Simulation summary

ordered Hf0.5Zr0.5O2 in #7, fluorine-yttrium pair (FO–YZr), an ordered alloy / hybrid DFT (HSE06) (remark: the host may rearrange around Y_Zr(+1)) / association energy (isolated defects minus complex) for Fermi level at the host's own trapped hole's level 0.20 eV